Simulation summary

r2SCAN with HSE06's shift run on glassy In0.09As0.29Sb0.1Se0.52 (remark: a learned potential made the glass; this method failed a lab check: Tauc gap, between like materials) finished: calculated Tauc band gap = 1.272 eV
r2SCAN with HSE06's shift run on glassy Ta0.78Nb0.12Hf0.1O2.45 (remark: a learned potential made the glass) finished: calculated Tauc band gap = 4.611 eV, real part of the refractive index at 633 nm = 2.072
r2SCAN with HSE06's shift run on glassy Hf0.51Sc0.49O1.755 (remark: a learned potential made the glass) finished: calculated Tauc band gap = 5.425 eV, real part of the refractive index at 633 nm = 2.102
r2SCAN with HSE06's shift run on glassy Ge0.37Ti0.28Al0.24Si0.11O1.88 (remark: a learned potential made the glass) finished: calculated Tauc band gap = 4.479 eV, real part of the refractive index at 633 nm = 1.846
r2SCAN with HSE06's shift run on glassy aluminum silicon oxynitride (Si/(Al+Si) = 0.3, N/(N+O) = 0.39) (remark: a learned potential made the glass) finished: calculated Tauc band gap = 4.771 eV, real part of the refractive index at 633 nm = 1.810
r2SCAN with HSE06's shift run on glassy silicon boron oxynitride (B/(Si+B) = 0.13, N/(N+O) = 0.31) (remark: a learned potential made the glass) finished: calculated Tauc band gap = 5.679 eV, real part of the refractive index at 633 nm = 1.625
r2SCAN with HSE06's shift run on amorphous Hf89Ba11 oxide (remark: a learned potential made the glass) finished: calculated Tauc band gap = 5.58 eV, real part of the refractive index at 633 nm = 2.021
r2SCAN with HSE06's shift run on amorphous Al41Ca27Ge21Si11 oxide (remark: a learned potential made the glass) finished: calculated Tauc band gap = 5.061 eV, real part of the refractive index at 633 nm = 1.684